Simulation summary

UPt$_2$ (space group #63); HSE06 (remark: other calculations of this phase find no net moment); net moment per formula unit: 2.17 μB
MnCu$_2$Nb$_2$O$_8$ (space group #15); r2SCAN (remark: another spin order may be lower); net moment per formula unit: 3.0 μB
SrSc$_2$TiS$_6$ (space group #19); r2SCAN; net moment per formula unit: 0.00 μB
Fe$_2$Ni$_3$Pt (space group #123); rev-vdW-DF2 (remark: another spin order may be lower); net moment per formula unit: 7.33 μB
Mn$_2$YNbO$_6$ (space group #9); r2SCAN (remark: another spin order may be lower); net moment per formula unit: 10.0 μB
MgZnSbN$_3$ (space group #36); r²SCAN+rVV10; net moment per formula unit: 0.00 μB
Y$_2$FeH$_6$ (space group #225); r2SCAN; net moment per formula unit: 1.99 μB
FePtPdNi (space group #47); PBEsol; net moment per formula unit: 4.61 μB
Zr$_6$MnFe$_5$ (space group #71); r2SCAN; net moment per formula unit: 7.16 μB
La$_2$RuAlO$_6$ (space group #225); PW91 (remark: another spin order may be lower); net moment per formula unit: 0.89 μB
NiAs-type CrTe; r²SCAN+rVV10; net moment per formula unit: 4.0 μB
SeO$_3$ (space group #40); r²SCAN+rVV10; net moment per formula unit: 0.00 μB
Sr$_3$Sc$_2$O$_5$Se (space group #123); r2SCAN; net moment per formula unit: 0.00 μB
SmHgW$_2$O$_8$ (space group #2); r²SCAN+rVV10 (remark: 4f moments left out); net moment per formula unit: 0.00 μB
CrSi$_2$ (space group #15); PBE; net moment per formula unit: 0.00 μB
Pr$_2$NiSb$_2$ (space group #122); r²SCAN+rVV10 (remark: 4f moments left out); net moment per formula unit: 0.00 μB
A15 Ta$_3$Sn; r²SCAN+rVV10; net moment per formula unit: 0.00 μB
MnPt$_{12}$Sn$_3$ (space group #123); r2SCAN (remark: the magnetic order is undecided); net moment per formula unit: 5.20 μB
Mn$_2$RhIn (space group #216); r²SCAN+rVV10 (remark: not the ground state); net moment per formula unit: 8.14 μB
SrPbFe$_2$O$_5$ (space group #129); r2SCAN; net moment per formula unit: 0.00 μB
Li$_4$MgSb$_2$ (space group #160); r2SCAN; net moment per formula unit: 0.00 μB
GdSnN (space group #129); HSEsol (remark: another spin order may be lower); net moment per formula unit: 6.57 μB
Fe2Rh (space group Fd-3m); rSCAN (remark: another spin order may be lower); net moment per formula unit: 6.45 μB
Ti$_5$CN$_4$ (space group #187); HSE06 (remark: another spin order may be lower); net moment per formula unit: 2.52 μB